Within DFT-r2SCAN, ScTiZn2 (Fm-3m) is found to have a mean Bader atomic volume of scandium of 11.6 Å³, a mean Bader atomic volume of titanium of 13.8 Å³ and a mean Bader atomic volume of zinc of 21.3 Å³.